First-principles data

Task: estimate the r2SCAN+U result for Na2Co2MnO6 (C2/m).
Answer: number of 3d electrons per cobalt atom in filled states 7.2, occupied Co 3d band center relative to the valence band maximum -1.86 eV, number of 3d electrons per manganese atom in filled states 4.8, occupied Mn 3d band center relative to the valence band maximum -3.96 eV, number of 2p electrons per oxygen atom in filled states 5.0 and occupied O 2p band center relative to the valence band maximum -3.08 eV